With PET-OMAD-S (machine-learned potential), we obtain for Cu1 In1 S2 (No. 62) a unit cell volume (Z = 4) of 306.3 Å³.

With HSE06+D3, we obtain for Ba1 Cd2 Sb2 (No. 62) a unit cell volume (20 atoms) of 598.0 Å³ and a volume per atom of 29.90 Å³.

With r2SCAN+rVV10, we obtain for Ba2 P1 Sb1 Sn1 (No. 11) a unit cell volume (10 atoms) of 373.3 Å³.

Calculations on Ba1 F1 Sb1 Te2 (No. 129) with r2SCAN+rVV10 yield a unit-cell volume (10 atoms) of 302.9 Å³.

Calculations on cubic perovskite LiBaF3 with r2SCAN yield a unit-cell volume (5 atoms) of 63.10 Å³.

With r2SCAN, we obtain for Ag1 Ba2 Sn1 (No. 11) a unit cell volume of 310.2 Å³, a number of atoms in the cell of 8 and a volume per atom of 38.77 Å³.

With PBEsol, we obtain for Cu1 H2 Li1 (No. 123) a volume of the unit cell (4 atoms) of 30.96 Å³.

Calculations on O3 Po1 Ra1 (No. 221) with r2SCAN+rVV10 yield a volume of the conventional unit cell (5 atoms) of 86.95 Å³.

With r2SCAN, we obtain for H6 Hf4 O5 (No. 11) a cell volume V of 257.7 Å³ and a number of atoms in the cell of 30.

With PBEsol, we obtain for Ca3 Hf1 Mo1 O7 (No. 107) a volume of the unit cell of 313.6 Å³, a number of atoms in the cell of 24 and a volume per atom of 13.07 Å³.

Calculations on Cu3SnO5 (Pna21) with r2SCAN+U yield a unit-cell volume of 397.4 Å³ and a number of formula units Z of 4.

Calculations on BaSrLa2Au8 (Immm) with r2SCAN yield a unit-cell volume of 619.3 Å³ and a number of formula units Z of 2.